| formula | symmetry | method | result |
|---|---|---|---|
| TlK₂PO₄ | Imm2, orthorhombic | hybrid DFT (HSE06) | cell volume V 284.0 Å³; number of formula units Z 2; volume per atom 17.75 Å³ |
| RuZr₃C | P4/mmm, tetragonal | DFT (PBEsol) | unit cell volume 82.65 Å³; number of atoms in the cell 5 |